Simulation summary

At the r²SCAN+rVV10 level, MnRuSb6 in C2/m shows an atomic volume of 25.7 Å^3/atom.
According to HSE06, Zr vacancy in Fr2ZrW3O12 in C2 has a transition level ε(+3/+4) measured from the VBM of 1.59 eV, a transition level ε(+3/+4) measured down from the CBM of 2.80 eV, a transition level ε(+1/+3) measured from the VBM of 1.96 eV, a transition level ε(+1/+3) measured down from the CBM of 2.43 eV, a transition level ε(0/+1) measured from the VBM of 1.98 eV and a donor ionization energy (0/+1) of 2.40 eV.
According to r2SCAN, V2Ru in Cmcm, No. 63 has an unscreened Drude plasma energy of 5.02 eV, a lowest unscreened intraband plasma energy over electric-field directions of 4.88 eV, a lowest plasmon energy of 10.63 eV, a solar absorptance αs (opaque) of 36 %, a luminous transmittance T_lum for a 10 nm thin film of 10 % and a bandwidth of hyperbolic dispersion of 0.00 eV.
At the HSE06 level, Rb3Ca2PuO6 in C2/m, No. 12 shows a calculated band-gap energy of 3.16 eV.
At the r²SCAN+rVV10 level, K6CaI8 in Fm-3m shows an E above hull of 10 meV/atom, a crystal binding energy relative to isolated atoms of 3.01 eV atom⁻¹, a volumetric mass density of 3.18 g/cm^3 and a formation energy per atom including spin-orbit coupling of -1.703 eV atom⁻¹.
At the r²SCAN with HSE06 band edges level, Te vacancy in ScAlTeO6 in P-31c (remark: further charges may be stable) shows a transition level ε(−4/−2) measured from the VBM of 3.00 eV, a transition level ε(−4/−2) measured down from the CBM of 2.29 eV, a transition level ε(−5/−4) measured from the VBM of 3.47 eV, a transition level ε(−5/−4) measured down from the CBM of 1.83 eV, a transition level ε(−6/−5) measured from the VBM of 3.66 eV and a transition level ε(−6/−5) measured down from the CBM of 1.63 eV.
At the r2SCAN level, Pd2P2O7 (palladium pyrophosphate) in C2/c, No. 15 shows a Pd RMS displacement per axis at 0 K of 0.035 Å, a P RMS displacement per axis at 0 K of 0.041 Å and an O RMS displacement per axis at 0 K of 0.058 Å.
At the r²SCAN+U level, RbMgNpBr6 in P-31c shows an atomic volume of 38.2 Å^3/atom.
According to r2SCAN, CoInSn in P4/nbm, No. 125 (2/2 superlattice) has an atomic volume of 18.5 Å^3/atom.
At the PBEsol level, ordered Ga0.2Al0.8Sb0.4As0.6 in I-4m2, No. 119 shows a hole effective mass (harmonic mean over directions) of 0.178 m₀, a GH of 34.80 GPa, a polycrystalline Young's modulus (Hill) of 88.28 GPa, an elastic tensor component C11 of 117.9 GPa and an elastic tensor component C12 of 26.90 GPa.
At the r²SCAN with HSE06 band edges level, Fe incorporated on the Mg sublattice in Mg2ZnS3 in Cc, No. 9 (crystallographic site 4a located at 0, 0.08, 0) shows a 300 K emission peak width (FWHM) for capture of a CBM electron by the +1 charge state of 0.36 eV.
At the HSE06 level, Cs2S2 in Immm shows a calculated Eg^dir of 2.95 eV and a calculated electronic band gap Eg with SOC included of 2.70 eV.